{"compound": "CdCl4Na2", "space_group": "Pbam, orthorhombic", "method": "DFT-r2SCAN", "strongest infrared line [cm-1]": 157, "strongest infrared line's intensity [km/mol]": 296, "total infrared intensity [km/mol]": 925, "highest polar longitudinal frequency [cm-1]": 257}